Task: estimate the r2SCAN result for Sr2Pd3Ag (R-3m).
Answer: volume-normalized absorption cross section of a small nanosphere in water (400–700 nm) 20 μm²/μm³ and volume-normalized absorption cross section of a small nanosphere in water (700–1350 nm) 6.9 μm²/μm³

Task: estimate the r2SCAN result for monoclinic C6Nb2Sc3Ta (C2/m).
Answer: volume-normalized absorption cross section of a small nanosphere in water (400–700 nm) 17 μm²/μm³ and volume-normalized absorption cross section of a small nanosphere in water (700–1350 nm) 6.2 μm²/μm³